Calculated properties

Compound; Space group; Method; Result
SrBa3O4; Pm-3m; DFT (LDA); "volume of the unit cell 154.9 Å³; number of formula units Z 1; volume per atom 19.36 Å³"
RbCs2AsF6; Fm-3m; MS-PBEl; "volume of the unit cell 903.8 Å³; number of formula units Z 4"